DFT results

Calculations on In₄STe₅ (C2/m, monoclinic) with PBEsol yield an average of the 6 shortest interatomic distances from the In site of 2.929 Å.